Computed values

According to PET-OMat-S (machine-learned potential), rhombohedral Hf4ZrC5 (R-3m) has a unit cell volume (hexagonal axes) of 378.9 Å³, a number of atoms in the cell of 30 and a volume per atom of 12.63 Å³. According to r²SCAN, cubic LiTiRhPb (F-43m) has a volume of the unit cell (Z = 4) of 256.8 Å³. According to r²SCAN, orthorhombic Sm2CuAs3O (Pnma) has a volume of the conventional unit cell (Z = 4) of 547.7 Å³ and a volume per atom of 19.56 Å³. According to GGA-PBEsol, tetragonal WAl2 (I4/mmm) has a unit cell volume of 90.66 Å³, a number of atoms in the cell of 6 and a volume per atom of 15.11 Å³. At the r2SCAN+rVV10 level, monoclinic AcTe3S (P2_1/m) shows a volume of the unit cell (Z = 2) of 314.0 Å³. According to PET-OMAD-S (machine-learned potential), zinc-blende beryllium oxide has a cell volume V of 54.98 Å³, a number of atoms in the cell of 8 and a volume per atom of 6.872 Å³. At the SevenNet-l3i5 (machine-learned potential) level, orthorhombic Zr2SO3 (Pmn2_1) shows a volume of the unit cell (Z = 2) of 148.1 Å³. At the r2SCAN+rVV10 level, orthorhombic Pb3CdSe4 (Amm2) shows a conventional cell volume of 439.7 Å³ and a number of atoms in the cell of 16. At the HSEsol level, monoclinic Ca5Ag12CdTe12 (C2/m) shows a volume of the conventional unit cell (120 atoms) of 3162 Å³ and a volume per atom of 26.35 Å³. According to LDA, WMo (Cmmm) has a cell volume V of 183.9 Å³ and a number of formula units Z of 6. According to r²SCAN, hexagonal La2Zn6PbSi3 (P-6m2) has a volume of the unit cell (12 atoms) of 235.1 Å³ and a volume per atom of 19.59 Å³. At the r²SCAN level, orthorhombic SrLa3Ga4Al2 (Amm2) shows a unit cell volume of 533.4 Å³ and a number of atoms in the cell of 20.